| Compound | Space group | System | Method | Remark | r²SCAN barrier height E_b for dissociative chemisorption of gaseous H2 [eV] | r2SCAN transition-state energy for H2 dissociation [eV] |
|---|---|---|---|---|---|---|
| Ca2In | Pnma | (210) surface | r²SCAN | on (210), next to Ca | 0.03 | 0.03 |